DFT results

orthorhombic Ge₂SeS (Pmc2₁) by DFT (PBEsol) -> unit cell volume 165.4 Å³, number of atoms in the cell 8
trigonal dimolybdenum carbide (Mo₂C) (P3̄m1) by revTPSS -> cell volume V 37.14 Å³, number of formula units Z 1, volume per atom 12.38 Å³